Simulation summary

Formula  Symmetry  System  Theory  Remark  Result  expt.
Mg9AgIn2  No. 123  -  r²SCAN  -  permittivity at 633 nm (ε1) -30; permittivity at 633 nm (ε2) 13  -
Ca4ZrTi3Si4O20  P-1  -  r²SCAN  -  distance to the next valence band 0.01 eV  -
NaTlPuCl6  P-31c  -  r²SCAN+rVV10 shifted to the HSE06 gap  -  calculated onset above band gap 0.15 eV; onset of direct absorption at 10 per μm 4.46 eV; direct absorption at 589 nm 3.7 per μm; efficiency of an ideal solar cell 0.5 μm thick by direct absorption 19.9 %  -
Ta7Mo5  No. 65  -  r²SCAN  -  energy of formation -0.1 eV/atom  -
Pb3SSe2  No. 139  -  HSE06  -  lattice constant a 4.319 Å; lattice constant c 18.32 Å; density 7.889 g/cm³; mean distance to the nearest neighbour 3.019 Å; mean distance from Se to its 6 nearest neighbours 3.066 Å  -
GeSe  R-3m  -  r²SCAN+rVV10  -  exfoliation energy 28.1 meV/Å²; exfoliation energy 172 meV/atom; exfoliation energy from a better stacking 28.2 meV/Å²; layer step in vacuum level 0.30 eV  -
bixbyite In2O3  -  magnesium–zinc complex (Mg_{In}–Zn_{In})  r²SCAN  the host may rearrange around Mg_In–Zn_In(+1); the host may rearrange around Zn_In(+1)  binding energy (positive if they attract) (Mg_In(0) + Zn_In(+1) → Mg_In–Zn_In(+1)) 0.94 eV  -
Mg2Nb2VO8  No. 15  -  r²SCAN+U  -  net moment 0.0 μB/atom  -
YRu4B4  No. 142  -  r²SCAN  -  field gradient Vzz (B) 0.42 ×10²¹ V/m²; field gradient's asymmetry (B) 0.78; quadrupole coupling size (B) 0.416 MHz; highest NQR line (B) 0.228 MHz  -
MgUB2O7  No. 57  -  r²SCAN  -  shear modulus 36.8 GPa; Young's modulus 97.9 GPa; Poisson ratio 0.33; density 4.64 g/cm³; hydrostatic bulk modulus 85.1 GPa; universal anisotropy index 7.2  density = 4.7 g/cm³ (orthorhombic, X-ray diffraction)
Ni2Ge(BO3)2  No. 148  (0001) facet, outermost layer half a layer of Ge, subsurface BO3, from the bulk band edges  r²SCAN+U+rVV10  -  surface ionization energy 5.7 eV  -
2H-WSe2  P63/mmc  interstitial Co, in the growth that favours it most  r²SCAN+rVV10 with HSE06 band edges  -  formation energy with Fermi level in mid gap 2.13 eV  -
Si2Te  No. 59  -  vdW-DF-cx  -  calculated band gap 0.0 eV  -
CaNb10O18  No. 7  -  r²SCAN  -  mean electron mass 1.20 m_e  -
WMn2Fe2Ge  No. 38  -  r²SCAN+rVV10  -  energy of formation 0.0 eV/atom  -
Pb3CdCl8  No. 21  -  r²SCAN shifted to the HSE06 gap with spin–orbit coupling  -  refractive index at long wavelengths 2.01; electronic permittivity 4.03; refractive index at 589 nm 2.12; birefringence at long wavelengths 0.099; birefringence at 589 nm 0.160; onset of direct absorption at 1 per μm 2.74 eV  -